LDA gives orthorhombic AlGa$_2$P$_2$Sb (Imm2, no. 44) a unit cell volume (12 atoms) of 267.9 Å³.
HSE06 gives In3Al2AsN2P2 (Cm) a cell volume of 382.9 Å³, a number of atoms in the cell of 20 and a volume per atom of 19.14 Å³.
LDA gives tetragonal Ga$_3$InAs$_4$ (P$\bar{4}$m2, no. 115) a unit cell volume (8 atoms) of 186.9 Å³.
r²SCAN+rVV10 gives tetragonal U$_2$BaRb$_2$S$_7$ (I4/mmm, no. 139) a volume of the unit cell of 719.5 Å³ and a number of formula units Z of 2.
r2SCAN gives orthorhombic VNbSrO$_6$ (Pnc2, no. 30) a unit cell volume (36 atoms) of 512.3 Å³.
rVV10 predicts that monoclinic Mo$_2$WS$_4$Te$_2$ (Cm, no. 8) has a volume of the conventional unit cell (18 atoms) of 381.8 Å³.
r²SCAN+rVV10 predicts that monoclinic Ga$_3$LuO$_6$ (P2$_1$/c, no. 14) has a unit cell volume (80 atoms) of 825.6 Å³ and a volume per atom of 10.32 Å³.
rev-vdW-DF2 gives tetragonal In$_2$AsN (P4/mmm, no. 123) a unit cell volume (Z = 1) of 74.45 Å³ and a volume per atom of 18.61 Å³.
r²SCAN+rVV10 predicts that trigonal Ga$_2$Ca$_2$Se$_2$S$_3$ (P$\bar{3}$m1, no. 164) has a unit cell volume (Z = 1) of 216.2 Å³.
r2SCAN gives CaY2BeO5 (Pna21) a unit cell volume (Z = 4) of 401.4 Å³.
PBE predicts that Pb4SSeTe2 (C2) has a conventional cell volume of 1040 Å³ and a number of formula units Z of 4.
LDA predicts that AlIn2GaAs2P2 (Pmm2) has a unit cell volume of 187.9 Å³, a number of formula units Z of 1 and a volume per atom of 23.49 Å³.
r2SCAN gives tetragonal SnNi$_2$Co$_2$Mn$_2$Ge (P$\bar{4}$m2, no. 115) a unit cell volume of 100.5 Å³, a number of formula units Z of 1 and a volume per atom of 12.56 Å³.
PET-OMAD-S (machine-learned potential) gives SiC (P3m1) a volume of the unit cell (10 atoms) of 103.5 Å³.
RPBE predicts that MoRh (P4/mmm) has a cell volume (Z = 1) of 29.96 Å³.
MACE-MPA-0 (machine-learned potential) predicts that tetragonal Zr$_2$GeSiO$_8$ (I$\bar{4}$, no. 82) has a conventional cell volume of 253.8 Å³ and a number of formula units Z of 2.